## Cs2HfF4Br2 (C2/m)
r2SCAN results
unit cell volume: 508.9 Å³
number of formula units Z: 2
volume per atom: 28.27 Å³

## LiHfRhPb (F-43m)
LAK results
cell volume (Z = 4): 284.8 Å³

## NaCuGa2O4 (P-6m2)
HSE06 results
volume of the conventional unit cell (Z = 1): 92.60 Å³

## PtZn2Ga (P6_3/mmc)
PET-OMat-S (machine-learned potential) results
cell volume (8 atoms): 129.6 Å³

## ZnSnGeO5 (C2/c)
SevenNet-l3i5 (machine-learned potential) results
conventional cell volume (Z = 4): 433.4 Å³

## CoPd5Te4 (C2)
r2SCAN results
cell volume (20 atoms): 420.6 Å³

## CaPdAl2Ge (I4mm)
PBEsol results
unit-cell volume (10 atoms): 186.9 Å³
volume per atom: 18.69 Å³

## Fe3Co2Pd (P-3m1)
PBE results
volume of the conventional unit cell: 74.48 Å³
number of atoms in the cell: 6

## AuPd3In2 (Amm2)
r2SCAN results
conventional cell volume: 204.0 Å³
number of formula units Z: 2

## BaAg2GeSe4 (I-42m)
PBEsol results
volume of the unit cell: 415.6 Å³
number of atoms in the cell: 16

## CdGa5P4 (R3m)
PBE results
volume of the unit cell (hexagonal axes): 678.4 Å³
number of formula units Z: 3
volume per atom: 22.61 Å³

## CsGaBr4 (Pnma)
r2SCAN results
unit cell volume: 935.8 Å³
number of atoms in the cell: 24
volume per atom: 38.99 Å³

## Ga5As4Sb (I-4)
r2SCAN results
volume of the conventional unit cell: 477.4 Å³
number of formula units Z: 2

## Cs2LiSbBr6 (Amm2)
PBE results
unit cell volume (20 atoms): 759.1 Å³
volume per atom: 37.95 Å³

## IrCuAl6 (P-6m2)
optB88-vdW results
cell volume V: 125.9 Å³
number of atoms in the cell: 8

## monoclinic NaSbS2 (C2/c)
BEEF-vdW results
unit cell volume (16 atoms): 402.7 Å³
volume per atom: 25.17 Å³